{"compound": "Li₂H₆PtO₆", "space_group": "P3̄, #147", "system": "ε_biax = -2.25% in the (0001) plane", "method": "MACE-MPA-0+D3(BJ) (machine-learned potential)", "minimum optical phonon frequency ω_min at the Γ point (imaginary modes negative) [cm-1]": 198.1}